Simulation summary

Q: What does r2SCAN+rVV10 give for CaHPO4·2H2O [Cc]?
A: The single-layer electron affinity is 0.88 eV, the monolayer thickness between outermost atomic centers is 7.25 Å, the centre-to-centre layer separation in the crystal is 7.53 Å and the shortest interlayer contact is 1.73 Å.

Q: What does HSE give for CrGaIn2Cl6 [No. 148]?
A: The calculated smallest direct gap is 2.53 eV.